Computed values

| crystal | theory | theoretical E_gap [eV] |
|---|---|---|
| elpasolite-type (NH4)2NaFeF6 | HSE | 5.25 |